First-principles data

Compound, Space group, Case, Method, Remark, Result
LaZrTi, P4/nmm, -, DFT (r2SCAN), -, total magnetic moment per atom 0.00 μB per atom
SrLaIr4, F-43m, -, DFT (r2SCAN), -, average Bader volume per Sr atom 15.4 Å^3; average Bader volume per La atom 19.0 Å^3; average Bader volume per Ir atom 19.9 Å^3
Y2Bi, Pnma, -, r2SCAN+rVV10, -, ħω_p 1.41 eV; square root of the mean-square Fermi velocity 2.15 ×10⁵ m/s; product of electrical resistivity ρ and carrier mean free path λ 60.0 ×10⁻¹⁶ Ω m²; minimum plasma energy ħω_p 1.24 eV; maximum plasma frequency 1.55 eV; ρ0λ along the best axis 49.6 ×10⁻¹⁶ Ω m²
cubic Y2O3, -, 300 K, DFT (r2SCAN), -, phonon frequency below which 50% of the heat is carried 60 cm^-1; phonon frequency below which 90% of the heat is carried 142 cm^-1
La2FeB10, Pbam, -, DFT (r2SCAN), -, largest sphere-integrated spin magnetic moment 1.20 μB; relative energy of the lowest-lying non-altermagnetic spin structure (lowest altermagnet taken as zero) -18 meV per magnetic atom
Pd4Ag5, C2/m, "In atom occupying a Pd lattice site (next to 8 Ag and 4 Pd), substituted fraction x = 1/16", hybrid DFT (HSE06), -, mean density of states in a window of roughly ±0.4 eV centred on EF 0.228 states/eV per atom
TiBi, P4/nmm, -, r2SCAN+rVV10, -, wavelength of the reflectance dip 520 nm; dip reflectivity R_dip 45 %
BaCuF4, Cmc21, -, hybrid DFT (HSE06), -, magnitude of the largest Cu magnetic moment within atomic spheres 0.81 μB
RbPuTeBr2, Cmcm, -, r2SCAN+rVV10, -, hole mass along the a-axis 0.42 m_e; hole effective mass along c 0.99 m_e
TiMo2B2, P4/mbm, -, DFT (r2SCAN), -, density 7.72 g/cm^3; decomposition energy (negative if stable) 5 meV atom⁻¹; cohesive energy per atom 6.35 eV per atom; total density of states (TDOS) at EF 0.21 per eV per atom
C16H24Br2O8, P-1, -, r2SCAN+rVV10, -, stiffness matrix element C11 18.7 GPa; stiffness matrix element C12 10.8 GPa; stiffness matrix element C13 10.6 GPa; stiffness matrix element C22 22.4 GPa; stiffness matrix element C23 8.4 GPa; stiffness matrix element C33 27.0 GPa
ordered In0.8Ga0.2Te (010), Immm, 12.3 Å thick, HISS, doubtful, mean density of states in a window of roughly ±0.2 eV centred on EF 0.257 states/eV per atom